| Compound | Space group | Functional | Remark | Result |
|---|---|---|---|---|
| SmBeHS<sub>2</sub> | P6<sub>3</sub>mc | DFT-r2SCAN | 4f moments left out | net magnetization 0.00 μB per atom |
| ZrCl<sub>3</sub> | Cmcm | r²SCAN+D4 | - | maximum atomic magnetic moment μ<sub>max</sub> 0.21 Bohr magnetons; spontaneous magnetization 0.00 T; magnetic energy difference ΔE = E<sub>other</sub> − E<sub>FM</sub> (lowest-energy other order) -12 meV per magnetic atom |